{"formula": "LaNbO4", "sg": "P2/c", "xc": "SevenNet-0+D3(BJ) (machine-learned potential)", "unit cell volume (12 atoms) [Å³]": 166.5}
{"formula": "CdMg2ZnTe4", "sg": "Pm, No. 6", "xc": "r2SCAN+D3(BJ)", "unit cell volume [Å³]": 257.8, "number of formula units Z": 1}
{"formula": "Zr2CoP", "sg": "P2_1/m, No. 11", "xc": "DFT (r2SCAN)", "unit cell volume [Å³]": 133.0, "number of atoms in the cell": 8, "volume per atom [Å³]": 16.62}
{"formula": "C4H8CuN2O4", "sg": "P2_1/c, No. 14", "xc": "r2SCAN+rVV10", "unit cell volume [Å³]": 607.2, "number of formula units Z": 4, "volume per atom [Å³]": 7.990}
{"formula": "RbKMg2BiSb", "sg": "Aem2", "xc": "optPBE-vdW", "unit cell volume [Å³]": 1652, "number of atoms in the cell": 48}
{"formula": "Ti4Rh2In5", "sg": "P2/m", "xc": "DFT (r2SCAN)", "unit cell volume (11 atoms) [Å³]": 206.0}
{"formula": "orthorhombic Li2NiO2", "xc": "r2SCANh", "unit cell volume (10 atoms) [Å³]": 91.40}
{"formula": "ZrNiSi2", "sg": "P4/nmm", "xc": "r2SCAN-L", "unit cell volume [Å³]": 122.1, "number of atoms in the cell": 8}